PBEsol predicts that the (110) surface of Rh5Al (space group P4/mmm) (7.7 Å film) has an E_surf of 2.6 J m⁻².

vdW-DF3-opt2 gives the (100) surface plane of AgCuIn2S4 (space group #121) (thickness t = 14.1 Å) (remark: doubtful: it includes the strain energy of another functional's geometry) an E_surf of 1.0 J m⁻².

r2SCAN predicts that the (100) surface of LaMgRh (space group Pnma) (ending in Mg over La) has an E_surf of 0.9 J m⁻².

r2SCAN gives the (001) surface plane of ordered Ba0.875Ca0.125Zn2O3 (space group #69) an E_surf of 1.0 J m⁻².

PBEsol predicts that the (010) surface plane of SrZn2Sn2 (space group #11) (thickness t = 4.5 Å) has an E_surf of 0.7 J m⁻².

r2SCAN gives the (011) surface plane of Er3Ni6Sn5 (space group #71) (treated as non-magnetic) an E_surf of 1.2 J m⁻².

r²SCAN+rVV10 predicts that the (103) surface plane of ordered CdTe0.75S0.25 (space group #121) has an E_surf of 0.5 J m⁻².

r²SCAN+rVV10 predicts that the (11-1) surface plane of Se8S (space group #5) has an E_surf of 0.2 J m⁻².

r²SCAN+rVV10 gives the (112) surface plane of Ga2SiTe (space group #122) (remark: may be polar) an E_surf of 0.9 J m⁻².

r2SCAN gives the (21-31) surface plane of Mg2IrCu3 (space group #166) an E_surf of 1.6 J m⁻².

HSEsol predicts that the (001) surface plane of V3B3C (space group #63) (thickness t = 4.4 Å) (remark: doubtful: it includes the strain energy of another functional's geometry) has an E_surf of 4.0 J m⁻².

r²SCAN+rVV10 gives the (110) surface plane of Li7MgCu4Ge3Si (space group #111) an E_surf of 1.1 J m⁻².